Calculated properties

Task: estimate the r2SCAN+rVV10 with HSE06 band edges result for N on the P site in orthorhombic SiP (site 4a at 0 0.11 0.35, in the growth that favours it most).
Answer: formation energy (charge 0, Fermi level at VBM) 1.48 eV

Task: estimate the r2SCAN+rVV10 with HSE06 band edges result for a Bi vacancy in BiCuS2 [Pnma] (in the growth that favours it most) (remark: further charges may be stable).
Answer: formation energy (charge +2, Fermi level at VBM) 2.00 eV, formation energy (charge +1, Fermi level at VBM) 1.81 eV, formation energy (charge -1, Fermi level at VBM) 2.96 eV and formation energy (charge -3, Fermi level at VBM) 3.79 eV